Simulation summary

According to rev-vdW-DF2, senarmontite (Sb2O3) has a cell volume V (Z = 16) of 1368 Å³. At the hybrid DFT (HSE06) level, BaAu2Ge (P6_3/mmc) shows a cell volume V (8 atoms) of 209.5 Å³. At the DFT (r2SCAN) level, TaBe4C3 (P6_3/mmc) shows a cell volume V (16 atoms) of 125.8 Å³. According to DFT (r2SCAN), Pb4SSe2Te (R3m) has a cell volume V (hexagonal axes) of 720.0 Å³, a number of atoms in the cell of 24 and a volume per atom of 30.00 Å³.